Computed values

When SrHgF4 in I4/mcm, tetragonal is calculated with PBEsol, the volume of the unit cell (Z = 4) is 370.3 Å³ and the volume per atom is 15.43 Å³.